Simulation summary

When SnAl5Ba5 (space group P-6m2, #187) is calculated with PBEsol with spin–orbit coupling, the ρ(300 K) is 86.0 μΩ-cm.

We ran r2SCAN on the (10-10) facet of Ag2PtMg6 (space group P-3m1, #164) (12.2 Å thick) and found that its work function φ is 3.76 eV.

When the (11-21) surface of DyRhBi (space group P-62m) is calculated with the study of adsorption in HSE06+D4 (starting from r²SCAN's structures) (remark: on one of two sides that nearly tie), the HSE06-D4 adsorption energy of CO is -2.05 eV and the E_ads(H) − E_ads(CO) (HSE06+D4) is 1.33 eV.

We ran DD-RSH-CAM on a native O interstitial (O_i) in polonium dioxide (space group Fm-3m, #225) and found that its charge-state transition level (2−/0) referenced to the VBM is 0.99 eV and its charge-state transition level (2−/0) under the CBM is 1.84 eV.

When MgCdZn4Se6 (space group Pmm2) is calculated with PBEsol, the frequency of the lowest Γ-point optical mode (negative values denote imaginary frequencies) is 35.17 1/cm.

We ran r2SCAN on the (111) surface of Bi3Ni3O11 (space group Pn-3) and found that its work function φ is 5.63 eV.

We ran PET-MAD-S 1.6 (machine-learned potential) on C2GeSi9 (space group P3m1, #156) and found that its bulk elastic modulus is 102 GPa.

When holes in Mg4Te3S (space group Pmm2, #25) is calculated with r²SCAN with spin–orbit coupling, the 300 K Seebeck coefficient when doped to 1e+18 carriers per cubic centimeter is 547 uV/K, the 300 K Seebeck coefficient when doped to 1e+19 carriers per cubic centimeter is 349 uV/K, the 300 K Seebeck coefficient when doped to 1e+20 carriers per cubic centimeter is 153 uV/K and the 300 K Seebeck coefficient when doped to 1e+21 carriers per cubic centimeter is 21 uV/K.

We ran r²SCAN+rVV10 on (H3O)Nd(SO4)2 (space group P21/c) (remark: 4f levels left out) and found that its band gap pressure coefficient is 36.8 meV/GPa, its calculated bandgap volume deformation potential αV is -1.85 eV, its calculated dE_g^dir/d ln V is -2.03 eV and its bulk modulus is 50.2 GPa.

We ran r²SCAN with spin–orbit coupling on electron transport in HfLa2O5 (space group Pnma, #62) and found that its 600 K Seebeck coefficient when doped to 1e+18 carriers per cubic centimeter is -567 uV/K, its 600 K Seebeck coefficient when doped to 1e+19 carriers per cubic centimeter is -373 uV/K, its 600 K Seebeck coefficient when doped to 1e+20 carriers per cubic centimeter is -204 uV/K and its 600 K Seebeck coefficient when doped to 1e+21 carriers per cubic centimeter is -104 uV/K.

We ran HSE06 on RaFr2P2O6 (space group R-3m, #166) and found that its calculated direct gap Eg^dir is 5.80 eV, its calculated Eg^SOC is 5.36 eV and its calculated lowest direct energy gap with spin–orbit effects is 5.79 eV.

We ran PET-OMat-S (machine-learned potential) on ZrCrAl6 (space group P4/mmm) and found that its cell volume per atom is 16.0 Å^3/atom.